{"compound": "CsAs₄F₁₃", "space_group": "I4̄, tetragonal", "method": "DFT-r2SCAN", "heat capacity at constant volume (50 K) [J/(mol K)]": 148, "heat capacity at constant volume (100 K) [J/(mol K)]": 238, "heat capacity at constant volume (200 K) [J/(mol K)]": 331, "heat capacity at constant volume (298 K) [J/(mol K)]": 378, "heat capacity at constant volume (600 K) [J/(mol K)]": 427, "heat capacity at constant volume (1000 K) [J/(mol K)]": 441}